r2SCAN+U gives orthorhombic FeIn2TeO8 [No. 65] an energy above the convex hull of 124 meV per atom, a density of states at the Fermi energy of 0.11 per eV per atom, a bare Sommerfeld coefficient of 3.1 mJ/(mol K²), a mass per unit volume of 6.34 g/cm3 and a DFT+SOC formation energy of -1.484 eV atom⁻¹. PBEsol+DMFT predicts that CsNiS2 [R-3m] has a Sommerfeld coefficient γ of 21.328 mJ/(mol K²). r2SCAN gives rhombohedral MgIn6Ga8 [No. 148] an atomisation energy per atom of 2.55 eV atom⁻¹, a density of states at the Fermi energy of 0.43 per eV per atom, a bare Sommerfeld coefficient of 15.3 mJ/(mol K²) and a mass per unit volume of 6.47 g/cm3. r2SCAN predicts that orthorhombic RbCo2Se3 [No. 63] has an energy above the convex hull of 32 meV per atom, an atomisation energy per atom of 3.56 eV atom⁻¹, a density of states at the Fermi energy of 0.18 per eV per atom, a bare Sommerfeld coefficient of 2.58 mJ/(mol K²) and a mass per unit volume of 4.66 g/cm3. r2SCAN predicts that cubic PtInBi [No. 216] has an energy above the convex hull of 84 meV per atom, an atomisation energy per atom of 3.81 eV atom⁻¹, a density of states at the Fermi energy of 0.34 per eV per atom, a bare Sommerfeld coefficient of 2.43 mJ/(mol K²), a mass per unit volume of 11.88 g/cm3 and a DFT+SOC formation energy of -0.304 eV atom⁻¹. PBEsol+DMFT gives monoclinic CoNiAlSi2 [No. 10] ((1+1) SL) a Sommerfeld coefficient γ of 3.335 mJ/(mol K²). r2SCAN predicts that trigonal Rb3Na2InF9 [No. 164] has an energy above the convex hull of 41 meV per atom, an atomisation energy per atom of 3.75 eV atom⁻¹, a density of states at the Fermi energy of 0.28 per eV per atom, a bare Sommerfeld coefficient of 10.1 mJ/(mol K²) and a mass per unit volume of 3.97 g/cm3. r2SCAN gives trigonal ordered Mg0.5Zn0.5O [No. 156] a phonon entropy S_ph(50 K) of 2.0 J/(mol K), a phonon entropy S_ph(100 K) of 8.8 J/(mol K), a phonon entropy S_ph(200 K) of 24.4 J/(mol K), a phonon entropy S_ph(298 K) of 38.4 J/(mol K), a phonon entropy S_ph(600 K) of 68.8 J/(mol K) and a phonon entropy S_ph(1000 K) of 93.2 J/(mol K). r2SCAN predicts that tetragonal HfTa4Mo5 [No. 123] has an energy above the convex hull of 41 meV per atom, an atomisation energy per atom of 6.78 eV atom⁻¹, a density of states at the Fermi energy of 0.88 per eV per atom, a bare Sommerfeld coefficient of 20.7 mJ/(mol K²), a mass per unit volume of 13.56 g/cm3 and a DFT+SOC formation energy of -0.151 eV atom⁻¹. r2SCAN gives trigonal K3Li2ScF9 [No. 164] an energy above the convex hull of 34 meV per atom, an atomisation energy per atom of 4.38 eV atom⁻¹, a density of states at the Fermi energy of 0.21 per eV per atom, a bare Sommerfeld coefficient of 7.5 mJ/(mol K²) and a mass per unit volume of 2.93 g/cm3. r2SCAN gives monoclinic ScFeP [No. 11] an energy above the convex hull of 73 meV per atom, an atomisation energy per atom of 5.08 eV atom⁻¹, a density of states at the Fermi energy of 0.31 per eV per atom, a bare Sommerfeld coefficient of 2.19 mJ/(mol K²) and a mass per unit volume of 5.05 g/cm3. r2SCAN predicts that monoclinic Ho4Ni2InGe4 [No. 12] has an energy above the convex hull of 0.0 meV per atom, a density of states at the Fermi energy of 0.29 per eV per atom, a bare Sommerfeld coefficient of 7.4 mJ/(mol K²) and a mass per unit volume of 9.20 g/cm3. r2SCAN+rVV10 predicts that orthorhombic CsNiUSe3 [No. 63] has an energy above the convex hull of 0.0 meV per atom, an atomisation energy per atom of 4.60 eV atom⁻¹, a density of states at the Fermi energy of 0.32 per eV per atom, a bare Sommerfeld coefficient of 4.56 mJ/(mol K²), a mass per unit volume of 6.54 g/cm3 and a DFT+SOC formation energy of -1.299 eV atom⁻¹. r2SCAN gives CaPd2Zn [R-3m] an energy above the convex hull of 80 meV per atom, an atomisation energy per atom of 3.56 eV atom⁻¹, a density of states at the Fermi energy of 0.35 per eV per atom, a bare Sommerfeld coefficient of 3.28 mJ/(mol K²) and a mass per unit volume of 6.75 g/cm3. r2SCAN gives orthorhombic CoPd2 [No. 71] a phonon entropy S_ph(50 K) of 9.0 J/(mol K), a phonon entropy S_ph(100 K) of 33.9 J/(mol K), a phonon entropy S_ph(200 K) of 75.3 J/(mol K), a phonon entropy S_ph(298 K) of 102.9 J/(mol K), a phonon entropy S_ph(600 K) of 153.6 J/(mol K) and a phonon entropy S_ph(1000 K) of 191.7 J/(mol K). r2SCAN predicts that orthorhombic VMnNiIr [No. 47] has an energy above the convex hull of 56 meV per atom, an atomisation energy per atom of 5.31 eV atom⁻¹, a density of states at the Fermi energy of 0.74 per eV per atom, a bare Sommerfeld coefficient of 7.00 mJ/(mol K²), a mass per unit volume of 11.6 g/cm3 and a DFT+SOC formation energy of -0.391 eV atom⁻¹. PBEsol+DMFT gives CoTeS [Pmn21] (remark: doubtful: the result may owe much to the strain of another method's geometry) a Sommerfeld coefficient γ of 18.108 mJ/(mol K²). r2SCAN predicts that monoclinic K2Ca3Si3O10 [No. 15] has a heat capacity at constant volume (50 K) of 50 J/(mol K), a heat capacity at constant volume (100 K) of 148 J/(mol K), a heat capacity at constant volume (200 K) of 265 J/(mol K), a heat capacity at constant volume (298 K) of 326 J/(mol K), a heat capacity at constant volume (600 K) of 403 J/(mol K) and a heat capacity at constant volume (1000 K) of 430 J/(mol K). r2SCAN gives cubic SrCaMgIn [No. 216] an energy above the convex hull of 30 meV per atom, an atomisation energy per atom of 2.34 eV atom⁻¹, a density of states at the Fermi energy of 0.54 per eV per atom, a bare Sommerfeld coefficient of 5.04 mJ/(mol K²) and a mass per unit volume of 3.49 g/cm3. r2SCAN+U gives tetragonal ZnV2O4 [No. 88] a phonon entropy S_ph(50 K) of 4.2 J/(mol K), a phonon entropy S_ph(100 K) of 21.7 J/(mol K), a phonon entropy S_ph(200 K) of 70.0 J/(mol K), a phonon entropy S_ph(298 K) of 116.2 J/(mol K), a phonon entropy S_ph(600 K) of 219.8 J/(mol K) and a phonon entropy S_ph(1000 K) of 305.2 J/(mol K). r2SCAN predicts that Sc6Ni5Pt [Cmmm] has an energy above the convex hull of 5 meV per atom, an atomisation energy per atom of 5.04 eV atom⁻¹, a density of states at the Fermi energy of 0.64 per eV per atom, a bare Sommerfeld coefficient of 18.0 mJ/(mol K²), a mass per unit volume of 6.57 g/cm3 and a DFT+SOC formation energy of -0.609 eV atom⁻¹. PBEsol+DMFT predicts that VSn2S3Se3 [R3] (+1.2% biaxial strain in the (0001) plane) has a Sommerfeld coefficient γ of 9.387 mJ/(mol K²). r2SCAN predicts that AgPd2(PO4)2 [Fddd] has a heat capacity at constant volume (50 K) of 42 J/(mol K), a heat capacity at constant volume (100 K) of 99 J/(mol K), a heat capacity at constant volume (200 K) of 176 J/(mol K), a heat capacity at constant volume (298 K) of 222 J/(mol K), a heat capacity at constant volume (600 K) of 286 J/(mol K) and a heat capacity at constant volume (1000 K) of 309 J/(mol K). r2SCAN gives ThSi2-type barium digermanide (BaGe2) an energy above the convex hull of 49 meV per atom, an atomisation energy per atom of 3.85 eV atom⁻¹, a density of states at the Fermi energy of 0.37 per eV per atom, a bare Sommerfeld coefficient of 2.58 mJ/(mol K²) and a mass per unit volume of 5.55 g/cm3. In the lab, it shows a density of 5.6 g/cm³ (alpha-ThSi2 type, high-pressure phase, measured density). r2SCAN predicts that tetragonal Ba2Pt4AgZn3 [No. 115] has an energy above the convex hull of 89 meV per atom, an atomisation energy per atom of 4.03 eV atom⁻¹, a density of states at the Fermi energy of 0.21 per eV per atom, a bare Sommerfeld coefficient of 5.0 mJ/(mol K²), a mass per unit volume of 10.77 g/cm3 and a DFT+SOC formation energy of -0.577 eV atom⁻¹. r2SCAN gives Ba7Ti2Nb4O21 [R-3m] a heat capacity at constant volume (50 K) of 136 J/(mol K), a heat capacity at constant volume (100 K) of 330 J/(mol K), a heat capacity at constant volume (200 K) of 568 J/(mol K), a heat capacity at constant volume (298 K) of 683 J/(mol K), a heat capacity at constant volume (600 K) of 796 J/(mol K) and a heat capacity at constant volume (1000 K) of 830 J/(mol K). r2SCAN gives Mg2Pd5Sb [Pbam] an energy above the convex hull of 0.0 meV per atom, an atomisation energy per atom of 3.95 eV atom⁻¹, a density of states at the Fermi energy of 0.39 per eV per atom, a bare Sommerfeld coefficient of 7.28 mJ/(mol K²), a mass per unit volume of 9.15 g/cm3 and a DFT+SOC formation energy of -0.633 eV atom⁻¹. r2SCAN, harmonic, at constant volume gives monoclinic NaLa2AuO6 [No. 14] (element: Au) a harmonic heat capacity C_V at 298 K (r2SCAN) of 202 J/(mol K). r2SCAN predicts that Tl2Cr3S6 [C2/m] has an energy above the convex hull of 14 meV per atom, an atomisation energy per atom of 3.80 eV atom⁻¹, a density of states at the Fermi energy of 0.15 per eV per atom, a bare Sommerfeld coefficient of 3.7 mJ/(mol K²), a mass per unit volume of 5.36 g/cm3 and a DFT+SOC formation energy of -0.829 eV atom⁻¹. r2SCAN, harmonic, at constant volume gives SrPbGeO4 [P212121] a harmonic heat capacity C_V at 298 K (r2SCAN) of 140.7 J/(mol K). first-order quasi-harmonic phonons in HSE06 (with r2SCAN's k-mesh correction) gives cubic Ba26LuO26N [No. 225] an average linear thermal expansion coefficient at 300 K (HSE06) of 16.4 ppm/°C, a mean linear thermal expansion coefficient from 300 to 1000 K calculated with HSE06 of 16.9 ppm/°C, an average Grüneisen parameter at 300 K (HSE06) of 1.96, a thermal pressure coefficient γ_V at 300 K calculated with HSE06 of 3.62 MPa/K, a HSE06 bulk modulus (Reuss average) at 300 K of 70.5 GPa and a C_p(300 K) from HSE06 of 1296 J/(mol K). r2SCAN, quasi-harmonic to first order, at constant pressure, with the electrons' part, if any predicts that spinel zinc rhodate (ZnRh2O4) has a C_p(300 K) from r2SCAN of 130.9 J/(mol K).